- Fe3CoB4 (iron cobalt boride) in #6: r²SCAN+DMFT at 600 K with a fixed double counting, paramagnetic, with an assumed rate for phonons resistivity at 600 K by DMFT 134 μΩ cm
- BaNd2Mn2O7 (barium neodymium manganese oxide) in #139: PBEsol+DMFT at 600 K, paramagnetic, with an assumed rate for phonons resistivity at 600 K by DMFT 944 μΩ cm, Seebeck coefficient at 600 K by DMFT -7.9 μV/K